Simulation summary

With r2SCAN, we obtain for Hf7TiO16 (P1) a F_vib(50 K) of 69 meV/atom, a F_vib(100 K) of 67 meV/atom, a F_vib(200 K) of 59 meV/atom, a F_vib(298 K) of 43 meV/atom, a F_vib(600 K) of -41 meV/atom and a F_vib(1000 K) of -207 meV/atom.
With r2SCAN+U, we obtain for CaCo2(PO4)2 (C2/c) a C44 of 38.3 GPa, a C55 of 35.9 GPa, a C66 of 48.9 GPa, a C15 of -19.0 GPa, a C25 of 12.4 GPa and a C35 of -2.0 GPa.